When CrPt3 (Pm-3m) is measured, the ordered moment is 2.22 μB (for Cr, 300 K, ordered alloy). We ran vdW-DF-cx on L12 CrPt3 in Pm-3m and found that its C12 is 213.3 GPa, its C44 is 137.6 GPa, its largest on-site spin moment is 2.797 μ_B, its Poisson's ratio from the Hill-averaged bulk and shear moduli is 0.318, its polycrystalline longitudinal sound velocity is 4.759 km/s and its speed of sound (shear waves, polycrystal) is 2.459 km/s.